Computed values

## InTi<sub>4</sub>C<sub>2</sub>Sb (P-6m2)
r2SCAN meta-GGA results
L*: 76
CIE a*: 2
CIELAB b*: 10
chroma C*: 10

## Na8Sb2S (C2/m)
r2SCAN+rVV10 results
electron density-of-states effective mass: 0.15 m₀
effective density of states in the conduction band at room temperature: 1.5e+18 cm^-3
energy separation between the two lowest conduction bands: 1.31 eV
valence-band hole effective mass: 0.75 m₀
density of states effective mass of holes: 1.5 m₀
N<sub>v</sub> at room temperature: 4.7e+19 cm^-3

## Fe-Ir compound Fe<sub>3</sub>Ir (R-3m)
r2SCAN meta-GGA results
free-carrier plasma energy without interband screening: 5.62 eV
lowest principal unscreened plasma frequency: 5.29 eV
lowest plasmon energy: 14.29 eV
−ε<sub>1</sub>/ε<sub>2</sub> at 633 nm: 0.27
solar absorptance of an opaque sample: 36 %
daylight transmittance of a 10 nm film: 23 %

## Hf-Rh-Au compound Hf<sub>2</sub>RhAu<sub>3</sub> (P4mm), neutral gold-site vacancy (next to 1 Au, 5 Hf and 4 Rh), 24-atom supercell, referenced to the pure elements
GGA-PBEsol results
remark: doubtful
formation enthalpy: 2.06 eV

## Ti-Pt compound Ti<sub>2</sub>Pt<sub>3</sub> (C2/m)
GGA-PBEsol results
longitudinal acoustic velocity (polycrystalline average): 4.757 km s⁻¹
aggregate shear-wave velocity V<sub>S</sub>: 2.398 km s⁻¹
θ<sub>D</sub> from the mean sound velocity: 324.2 K

## Y3MnAl3SiGe (P-6, No. 174), (0001)-layered antiferromagnetic order
GGA-PBEsol results
atomic volume: 18.9 A^3/atom

## Cs<sub>2</sub>SrPu<sub>3</sub>O<sub>12</sub> (cesium strontium plutonium oxide) (P-1)
r2SCAN+U results
net magnetization: 0.074 T

## Ta-W-Cr compound TaWCr<sub>2</sub> (Fm-3m)
r2SCAN meta-GGA results
bulk modulus B: 267 GPa